First-principles data

[r2SCAN + SOC] TaRhCa2O6 [P2_1/c, monoclinic], mobile electrons: highest power factor over relaxation time (300 K) = 30 ×10¹⁰ W/(m K² s), highest power factor over relaxation time (600 K) = 61 ×10¹⁰ W/(m K² s), highest power factor over relaxation time (900 K) = 87 ×10¹⁰ W/(m K² s)
[GGA-PBEsol] AlCuSr2 [R3m, rhombohedral]: lowest optical phonon at the zone centre (negative if imaginary) = 70.28 cm⁻¹, resistivity from phonons at 300 K (in the basal plane) = 48.87 μΩ cm, resistivity from phonons at 300 K (along c) = 49.36 μΩ cm, electron-phonon coupling constant λ = 0.439, electrons' mean free path at 300 K = 5.253 nm